PBEsol predicts that TiScGe in Pnma, No. 62 (remark: the magnetic order is undecided) has a magnetic moment of 0.92 μB/formula unit. TM predicts that Pt₂Co₉Fe in P3m1, No. 156 (remark: another spin order may be lower) has a magnetic moment of 18.65 μB/formula unit. r²SCAN gives YCaNaF₆ in P3, No. 143 a total magnetic moment of 0.00 μB/formula unit. r²SCAN gives VIn₃Se₄ in I4̄3m, No. 217 a net moment per formula unit of 0.00 μB.